Simulation summary

Calculations on InTe [P4/m] with r²SCAN+rVV10 yield an energy above the convex hull of 128 meV atom⁻¹, a cohesive energy of the solid of 2.89 eV per atom, a density of states at the Fermi level of 0.26 per eV per atom, a Sommerfeld parameter γ from the bare DOS at E_F of 1.24 mJ/(mol K²), a ρ of 5.53 g cm⁻³ and a spin-orbit-corrected formation energy per atom of -0.306 eV per atom. Experimentally, InTe (I4/mcm) has a density of 6.29 g/cm³ (298 K) and a formation enthalpy of -17.2 kcal/mol (298 K).